DFT results

Within r²SCAN with HSE06 band edges, P at the S position (PS) in rhombohedral Cu4S16Zr7 in R3m (9b site (0.17, 0.83, 0.26), under growth conditions most favorable to the defect) is found to have a defect formation energy at mid-gap of 1.35 eV.
A neutral Cu-on-Pd antisite (CuPd) in cubic Cu4NbPd in F-43m (24-atom supercell, referenced to the pure elements) was studied in PET-MAD-S 1.6 (machine-learned potential), where its formation energy equals 1.32 eV.